Simulation summary

With r2SCAN+SOC, we obtain for n-type conduction in monoclinic LiYSiO4 (P2_1/c) a Seebeck coefficient at 300 K (doping 1e+18 per cm³) of -432 μV/K, a Seebeck coefficient at 300 K (doping 1e+19 per cm³) of -239 μV/K and a Seebeck coefficient at 300 K (doping 1e+20 per cm³) of -84 μV/K.
Calculations on V5GaGe2 (I4/mcm) with r²SCAN yield a shear modulus of 102 GPa, a Young's modulus of 246 GPa, a Poisson ratio of 0.21, a density of 7.00 g/cm³, a hydrostatic bulk modulus of 140 GPa and a universal anisotropy index of 0.11.
Calculations on tetragonal Y4GeTe3 (I4/mmm) with r2SCAN+rVV10 yield a plasma frequency of 3.92 eV, a rms Fermi velocity of 6.54 ×10⁵ m/s, a resistivity times mean free path of 21.9 ×10⁻¹⁶ Ω m², a lowest plasma frequency of 3.21 eV, a highest plasma frequency of 4.23 eV and a resistivity times mean free path along best axis of 19.2 ×10⁻¹⁶ Ω m².
With PBEsol on HSE06 bands+SOC, we obtain for trigonal GeSi2 (P-3m1) (+0.5% isotropic strain within the (0001) plane) (remark: doubtful) an electron mobility at 300 K (mean over directions) of 1236 cm²/(V s), an electron mobility at 300 K (in the strained plane, on average) of 1287 cm²/(V s), an electron mobility at 300 K (normal to the strained plane) of 1133 cm²/(V s), a hole mobility at 300 K (mean over directions) of 1467 cm²/(V s), a hole mobility at 300 K (in the strained plane, on average) of 914.1 cm²/(V s) and a hole mobility at 300 K (normal to the strained plane) of 2572 cm²/(V s).
With r²SCAN, we obtain for tetragonal TaFe2Ru (P4mm) an interband ε2 (3 eV) of 21 and an interband ε2 (5 eV) of 13.
Calculations on Fe3Ni20B6 (Fm-3m) with r²SCAN yield a magnetic moment of 0.50 μB per atom.
Calculations on tetragonal CaPt2Zn4 (P4_2/mnm) with r²SCAN yield a permittivity at 633 nm (ε1) of -8.4 and a permittivity at 633 nm (ε2) of 18.
With r²SCAN, we obtain for Li2MgSiO4 (P21/c) a rms displacement at 298 K (Li, a) of 0.112 Å, a rms displacement at 298 K (Li, b) of 0.102 Å, a rms displacement at 298 K (Li, c) of 0.107 Å, a rms displacement at 298 K (Mg, a) of 0.087 Å, a rms displacement at 298 K (Mg, b) of 0.074 Å and a rms displacement at 298 K (Mg, c) of 0.085 Å.